DFT results

Cu3TaTe3Se [R3m], (10-11) surface, ending in half a plane of Cu over 2 Te, from the bulk band edges / r²SCAN+rVV10 / surface electron affinity: 3.1 eV
triclinic Gd4Zr3O12 (1-20) [P-1], top layer O, then O and 2 O, from the bulk band edges / HSE06 / surface electron affinity: 1.3 eV
trigonal BaRu2O6 (10-11) [P-31m], top layer 2 O, then Ru, from the bulk band edges / r²SCAN / surface electron affinity: 4.8 eV
half-Heusler ScNiBi [F-43m], (100) surface, ending in ScBi over Ni, from the bulk band edges / r²SCAN / surface electron affinity: 3.3 eV
monoclinic SrYCuSe3 (001) [P2_1/m], 8.7 Å film / r²SCAN / surface electron affinity: 3.2 eV
tetragonal Ba2Cu2CoO2S2 (105) [I4/mmm], top layer half a plane of O, then Cu, from the bulk band edges / HSE06 / surface electron affinity: 1.8 eV
SnGeSeTe [R3m], (010) surface, 8.3 Å film / r²SCAN / surface electron affinity: 4.0 eV
orthorhombic MgHg2Se3 (100) [Imm2], 6.5 Å film / HSE06 / surface electron affinity: 4.0 eV
orthorhombic BaBiO2I (010) [Cmcm], top layer half a plane of I, then Ba and Bi, from the bulk band edges / r²SCAN / surface electron affinity: 3.2 eV
orthorhombic LaRhS3 (100) [Pnma], top layer half a plane of S, then La, from the bulk band edges / r²SCAN / surface electron affinity: 4.6 eV
CuI [P-3m1], sheet, 3 layers / r²SCAN+D3(BJ) / surface electron affinity: 2.6 eV; vs experimental value: CuI (F-43m): surface electron affinity = 3 eV
triclinic NaPTeO5 (100) [P-1], top layer TeO2, then O, from the bulk band edges / HSE06 / surface electron affinity: 1.9 eV
hexagonal YH2Cl (11-20) [P6/mmm], 15.2 Å film / HSE06 / surface electron affinity: 3.2 eV
orthorhombic Zn2SnO4 (zinc orthostannate) [Cmmm], (110) slab, top layer Zn, then O, from the bulk band edges / HSE06 / surface electron affinity: 4.8 eV; vs experimental value: Zn2SnO4 (Fd-3m): surface electron affinity = 4.1 eV
monoclinic BaAs2 (010) [Pc], top layer half a plane of Ba, then As, from the bulk band edges / r²SCAN+rVV10 / surface electron affinity: 2.4 eV
monoclinic Mg2Ti3O8 (100) [C2/m], top layer Mg, then 4 O, from the bulk band edges / HSE06 / surface electron affinity: 2.6 eV
triclinic KNa2P3O9 (001) [P-1], top layer O, then 2 O, from the bulk band edges / HSE06 / surface electron affinity: 0.7 eV
monoclinic Ba2Bi2O5 (100) [P2_1/c], top layer half a plane of O, then Bi, from the bulk band edges / r²SCAN / surface electron affinity: 2.6 eV
Li2CuO2 [Immm], (103) surface, ending in Li over O, from the bulk band edges / HSE06 / surface electron affinity: 1.8 eV
rhombohedral Cd2In2O5 (11-20) [R3m], 5.3 Å film / HSEsol+SOC / surface electron affinity: 4.4 eV